Simulation summary

Compound  Space group  Method  Result
Th₂LiTe₃  R3m, #160  r2SCAN+rVV10  unit-cell volume (hexagonal axes, 18 atoms) 575.1 Å³
Au₃NiCs₄O  Cm, #8  DFT-PBE  unit-cell volume (72 atoms) 2772 Å³
ScAgS₂  R3̄m, #166  r2SCANh  unit-cell volume (hexagonal axes, Z = 3) 233.5 Å³
B2 NiAl  Pm-3m  revPBE  unit-cell volume 24.64 Å³; number of formula units Z 1